Crystal & Symmetry & Case & Theory & Remark & Heat of solution from its element [eV] \\
\hline
WC-type MoN & P-6m2 & dilute Te solute & r2SCAN & it replaces Mo; with a chemical potential of 0.0 eV for the replaced atom & 5.63 \\